Simulation summary

Calculations on ScTi3Se6S2 (P-3m1) with r2SCAN+rVV10 yield a bulk modulus B of 41 GPa. With PBEsol+U, of the electrons alone, at long wavelengths, we obtain for K5MnZrNbO5F6 (P4) a birefringence of 0.237 and an optical refractive index of 1.789. With PBEsol+DMFT, we obtain for CoBiS (Pmn21) ((010) plane strained biaxially by +1.5%) a maximum long-time d-shell magnetic moment in the paramagnetic phase of 0.184 μ_B, a maximum instantaneous local moment of a d shell of 1.393 μ_B and a mass enhancement m*/m of 1.448. With r2SCAN+rVV10, we obtain for the antifluorite-structured Na2O(111)–Ni(111) interface (remark: this method failed a lab check: a work of adhesion's change between two substrates) a reversible work per unit area to separate the interface into two free surfaces of 0.62 J/m2, a metal–substrate work of adhesion W_a (not exceeding 2σ_metal) of 0.62 J/m2 and a Young contact angle θ_Y of 138 degrees. Calculations on NiSc2B4O10 (P21/c) with r2SCAN+U yield an E_above_hull of 0.0 meV atom⁻¹ and a ρ of 4.14 g/cc. With r2SCAN+U, we obtain for NiIrF6 (P-31c) a band-gap shift per unit pressure of -3.3 meV/GPa, a calculated bandgap volume deformation potential α_V of 0.20 eV, a calculated logarithmic volume derivative of the minimum direct bandgap of 0.16 eV, a d(log moment)/d(log volume) of -0.01 and a bulk modulus of 60.7 GPa. With r2SCAN meta-GGA, we obtain for Ni4In (I4/m) a Re(ε) at 633 nm of -9.8 and an imaginary part of the dielectric function at 633 nm of 18. Calculations on La2NiZn3Ga4 (P-4m2) with r2SCAN meta-GGA yield a Bader volume averaged over La sites of 22.5 Å^3, a Bader volume averaged over Ni sites of 16.7 Å^3, a Bader volume averaged over Zn sites of 17.2 Å^3 and a Bader volume averaged over Ga sites of 19.1 Å^3. With r2SCAN meta-GGA, we obtain for BaLaPd2In4 (Amm2) a calculated VBM–CBM gap of 0.00 eV. With r2SCAN50, we obtain for SbAlCl6 (C2/m) (biaxially strained by +1% in the (010) plane, cell otherwise fixed) a calculated minimum direct band gap of 7.160 eV. With r2SCAN + spin-orbit coupling, we obtain for TlAsO4 (Cmcm) a SOC-corrected r2SCAN band gap of 1.12 eV. With r2SCAN meta-GGA, we obtain for Ba6RhAu2 (Pnnm) a density of states at the Fermi energy including spin-orbit interaction of 0.59 per eV per atom. Calculations on SrSn5Te6 (C2/m) with r2SCAN+rVV10 yield an electron DOS effective mass of 0.21 m_0, an effective density of states for electrons at T = 300 K of 2.5e+18 cm⁻³, an energy offset of the second conduction band from the first of 0.17 eV, an effective hole mass of 0.12 m_0, a hole density-of-states effective mass of 0.12 m_0 and an effective valence band density of states (300 K) of 1.1e+18 cm⁻³. Calculations on Cu2CdSiSe2S2 (Fmm2) with r2SCAN meta-GGA yield an ion-clamped dielectric constant of 7.54, an ionic permittivity of 2.81, an optical refractive index of 2.75, a birefringence of 0.092, an electronic zero-frequency reflectivity R(0) of 0.217 and an electronic contribution to the polarizability of 27.1 Å³ per formula unit. Calculations on a barium-site vacancy in Ba2Ca(BO3)2 (C2/m) (optimal growth conditions for forming the defect) with r2SCAN with HSE06 band edges (remark: further charges may be stable) yield a midgap formation energy of -0.40 eV. Calculations on Rh2Pt2Zn (C2/m) with r2SCAN meta-GGA yield an electric field gradient V_zz at Rh of -3.97 ×10²¹ V/m², a η of the EFG at Rh of 0.84, an electric field gradient V_zz at Zn of -1.00 ×10²¹ V/m², a η of the EFG at Zn of 0.03, a magnitude of the Zn quadrupole coupling constant of 2.95 MHz and a highest nuclear quadrupole resonance frequency of zinc of 0.885 MHz. Calculations on electrons in the conduction band of Si7C (P-43m) with r2SCAN + spin-orbit coupling (remark: The undoped crystal's own electrons and holes change the coefficient by 10 μV/K or more up to 10¹⁹ per cm³ at 300 K, up to 10²⁰ at 600 K and up to 10²⁰ at 900 K, and the second set's often at heavier doping and lower temperature too. Those values, of which some even have their sign reversed, hang on the overlap, and on giving electrons and holes the same relaxation time. r2SCAN can close a real gap. HSE06 gives these bands a gap of 0.20 eV) yield a maximum S²σ/τ at 300 K of 3.5 ×10¹⁰ W/(m K² s), a maximum S²σ/τ at 600 K of 14 ×10¹⁰ W/(m K² s) and a maximum S²σ/τ at 900 K of 30 ×10¹⁰ W/(m K² s). Calculations on LaBi3Ti3O12 (Pc) with HSE06 hybrid DFT yield a calculated minimum direct band gap of 3.99 eV, a calculated band gap with SOC of 3.72 eV and a calculated lowest direct energy gap with spin–orbit effects of 3.83 eV. With r2SCAN meta-GGA, we obtain for YMg2Au4In (R-3m) a formation energy of -0.61 eV/atom. With the RPA on the bulk modulus (on r2SCAN's orbitals), we obtain for Sr3Ga2O6 (I4/mmm) a B_0 (RPA) of 129 GPa. With HSE06 hybrid DFT, we obtain for Cs3Bi2Cl6F3 (P-3m1) a net magnetic moment μ of 0.00 Bohr magnetons per atom. With r2SCAN+rVV10, we obtain for AgBiO2 (P21/m) (at a temperature of 600 K) a median free path of the heat carriers of 19 nm, a median v_g of heat-carrying phonons of 1.9 km s⁻¹ and a κ-weighted median phonon relaxation time of 9.4 ps. With r2SCAN+rVV10, we obtain for the MgCl2(0001)/tetragonal HfO2(101) interface a work per unit area to separate the interface into two free surfaces of 0.343 J/m2, a shortest distance across the interface of 3.21 angstrom and a dipole potential step across the interface of -0.635 eV. Calculations on Co6Be5Ge (Cmmm) with r2SCAN meta-GGA yield a formation energy of -0.19 eV/atom.